Calculated properties

We ran HISS on SrHfPd2 in P4/mmm and found that its density of states N(E) averaged over approximately EF ± 0.2 eV is 0.444 states/eV per atom, its average vF is 5.297 10⁵ m/s, its VRH shear modulus G is 32.44 GPa, its VRH Young's modulus is 85.60 GPa, its stiffness matrix element C11 is 149.5 GPa and its stiffness matrix element C12 is 54.99 GPa.
When CoSn2 in I4/mcm (+2% uniaxial strain along [100]) is calculated with LDA, the density of states N(E) averaged over approximately EF ± 0.2 eV is 0.534 states/eV per atom.
When FeCo5Zn2 in I4/mmm is calculated with r2SCAN, the density of states N(E) averaged over approximately EF ± 0.2 eV is 0.551 states/eV per atom, the DOS spin polarization near EF is -44.67 % and the highest spin magnetic moment among all atomic sites is 2.891 Bohr magnetons.
When Ti2SSeTe2 in P3m1 is calculated with HSE06, the density of states N(E) averaged over approximately EF ± 0.2 eV is 0.256 states/eV per atom.
We ran r2SCAN on the (1 1 0) face of Nb5Mo4 in I4/mmm (13.6 Å film) and found that its density of states N(E) averaged over approximately EF ± 0.2 eV is 0.812 states/eV per atom.
We ran SCAN on RuNi2AgAl4 in P4/mmm and found that its density of states N(E) averaged over approximately EF ± 0.2 eV is 0.433 states/eV per atom.
We ran OFR2 on AlYAu2 in Fm-3m and found that its density of states N(E) averaged over approximately EF ± 0.2 eV is 0.416 states/eV per atom and its average vF is 8.148 10⁵ m/s.
When the (10-10) surface of Hf2NbC3 in P-3m1 (8.4 Å film) is calculated with PBEsol (remark: doubtful: the average over energy may be far from the value at the Fermi level itself, and can even change the other way), the density of states N(E) averaged over approximately EF ± 0.2 eV is 0.335 states/eV per atom.
We ran PBEsol on Ti2SbS in R3m and found that its density of states N(E) averaged over approximately EF ± 0.2 eV is 0.659 states/eV per atom, its average vF is 3.824 10⁵ m/s, its VRH shear modulus G is 70.98 GPa, its VRH Young's modulus is 178.8 GPa, its stiffness matrix element C11 is 198.6 GPa and its stiffness matrix element C12 is 68.27 GPa.
We ran r2SCAN on MnRu4Ga3 in R-3m (remark: not the ground state) and found that its density of states N(E) averaged over approximately EF ± 0.2 eV is 0.685 states/eV per atom, its DOS spin polarization near EF is 43.55 % and its highest spin magnetic moment among all atomic sites is 3.219 Bohr magnetons.
We ran r2SCAN on the (11-20) face of VFeSb in P63/mmc (8.7 Å film) (remark: doubtful) and found that its density of states N(E) averaged over approximately EF ± 0.2 eV is 0.882 states/eV per atom, its DOS spin polarization near EF is -35.88 % and its highest spin magnetic moment among all atomic sites is 2.881 Bohr magnetons.
When RuCo4Ir3 in Pmmm is calculated with MS0, the density of states N(E) averaged over approximately EF ± 0.2 eV is 0.958 states/eV per atom, the DOS spin polarization near EF is 1.29 % and the highest spin magnetic moment among all atomic sites is 1.322 Bohr magnetons.
We ran PBEsol+SOC on Mg2Pd3Ga in P-3m1 (on the lattice of Mg2Pd3Sn) and found that its density of states N(E) averaged over approximately EF ± 0.2 eV is 0.417 states/eV per atom.
When CoIn2Ni2 in I4mm is calculated with r2SCAN, the density of states N(E) averaged over approximately EF ± 0.2 eV is 0.628 states/eV per atom, the DOS spin polarization near EF is -34.60 % and the highest spin magnetic moment among all atomic sites is 1.729 Bohr magnetons.
We ran rMS-RPBEl on TiRuAl5 in P4/mmm and found that its density of states N(E) averaged over approximately EF ± 0.2 eV is 0.406 states/eV per atom.
When the (0001) surface of Co4Cu in R-3m (10.1 Å film) is calculated with PBEsol, the density of states N(E) averaged over approximately EF ± 0.2 eV is 0.576 states/eV per atom, the DOS spin polarization near EF is -42.92 % and the highest spin magnetic moment among all atomic sites is 1.754 Bohr magnetons.
We ran MS-PBEl on AuNiSn in P-62m (+1.6% biaxial strain in the (11-20) plane) and found that its density of states N(E) averaged over approximately EF ± 0.2 eV is 0.557 states/eV per atom.
When Mg2Sc2Cu3Zn in P-4m2 is calculated with r2SCAN+SOC, the density of states N(E) averaged over approximately EF ± 0.2 eV is 0.584 states/eV per atom.
When VB in Pnma is calculated with HSE06, the density of states N(E) averaged over approximately EF ± 0.2 eV is 0.183 states/eV per atom.
When the (10-10) face of NiCuSn6 in R-3 (8.9 Å film) is calculated with PBEsol (remark: doubtful: the cells may differ in a second way, such as a distortion that only some of them made, so their differences needn't come from the stated change), the density of states N(E) averaged over approximately EF ± 0.2 eV is 0.472 states/eV per atom.
We ran HSE06 on TaCu3 in P4/mmm and found that its density of states N(E) averaged over approximately EF ± 0.2 eV is 0.482 states/eV per atom and its average vF is 5.962 10⁵ m/s.
When YNi4GaAl2 in R-3m is calculated with r2SCAN, the density of states N(E) averaged over approximately EF ± 0.2 eV is 0.376 states/eV per atom.
When Au2CuSn4 in C2/m is calculated with WC, the density of states N(E) averaged over approximately EF ± 0.2 eV is 0.337 states/eV per atom.
We ran LAK on Sn4ZnTe5 in I4/mmm and found that its density of states N(E) averaged over approximately EF ± 0.2 eV is 0.094 states/eV per atom.